First-principles data

[revPBE+D3] FeI2 (space group P-3m1) (remark: D3 may have made this false): unit cell volume (3 atoms) = 88.17 Å³
[DFT-PBE] Ru (space group Fm-3m): cell volume V = 55.90 Å³, number of atoms in the cell = 4
[mBEEF] Rb2CaSnO4 (space group P2/m): cell volume V (Z = 1) = 131.1 Å³
[DFT-PBEsol] In2GeSiO7 (space group Cm): unit cell volume (Z = 2) = 272.7 Å³, volume per atom = 12.39 Å³
[r2SCAN+rVV10] BiIn2O3F3 (space group Pbcm): conventional cell volume (Z = 4) = 474.1 Å³
[DFT-r2SCAN] Ag2GaBO4 (space group P42/mcm): unit cell volume (16 atoms) = 191.7 Å³
[DFT-PBEsol] KBe2BO3F2 (space group R32): cell volume V (hexagonal axes) = 319.9 Å³, number of atoms in the cell = 27, volume per atom = 11.85 Å³
[DFT-r2SCAN] ZnGa2S2Te2 (space group C2): volume of the conventional unit cell = 363.4 Å³, number of formula units Z = 2, volume per atom = 25.96 Å³